| compound | space group | theory | result |
|---|---|---|---|
| Lu2N | R-3m | r2SCAN+SOC | volume of the conventional unit cell (hexagonal axes, Z = 3) 165.7 Å³ |
| Ga1 In1 O3 | R3̄, #148 | DFT (r2SCAN) | cell volume (hexagonal axes) 333.9 Å³; number of atoms in the cell 30 |
| Mo2 Si6 Ta1 | C2/m, #12 | PET-OMat-S (machine-learned potential) | cell volume V 251.3 Å³; number of atoms in the cell 18; volume per atom 13.96 Å³ |
| Ga4 Sc3 | Immm, #71 | r2SCAN+rVV10 | unit cell volume (Z = 2) 258.3 Å³ |
| Co2Si | Pnma | AM05 | unit cell volume 122.3 Å³; number of formula units Z 4 |
| In1 P3 Sr3 | Pnma, #62 | DFT (r2SCAN) | unit cell volume (28 atoms) 777.6 Å³ |
| In2 O1 Ti6 | P4/mmm, #123 | DFT (r2SCAN) | cell volume V 144.6 Å³; number of formula units Z 1 |
| La2Si2O7 | C2/m | DFT-PBEsol | unit cell volume 320.1 Å³; number of atoms in the cell 22 |
| cubic SrSnO3 | Pm-3m | DFT-PBE | volume of the conventional unit cell 69.55 Å³; number of formula units Z 1; volume per atom 13.91 Å³ |
| ZrF4·3H2O | P21/c | r2SCAN+rVV10 | volume of the conventional unit cell 511.8 Å³; number of formula units Z 4 |
| Co2 Pd1 Pt1 Si2 | P4̄m2, #115 | PET-OMAD-S (machine-learned potential) | cell volume V 79.82 Å³; number of atoms in the cell 6 |
| Co5 Ir1 Ta2 | P4/mmm, #123 | DFT (r2SCAN) | cell volume 99.76 Å³; number of atoms in the cell 8; volume per atom 12.47 Å³ |
| Cu1 Hf2 Mo1 | P4/mmm, #123 | DFT-PBEsol | cell volume 68.42 Å³; number of formula units Z 1; volume per atom 17.11 Å³ |
| As1 Mn1 O6 Pb2 | P2₁/m, #11 | r2SCAN+rVV10 | cell volume 291.6 Å³; number of formula units Z 2 |
| Ag1 Bi1 Cr2 O8 | I4̄, #82 | DFT-PBE | cell volume 311.2 Å³; number of formula units Z 2 |
| Mo1 Se2 | P6̄m2, #187 | r2SCAN+rVV10 | unit cell volume 67.68 Å³; number of atoms in the cell 3 |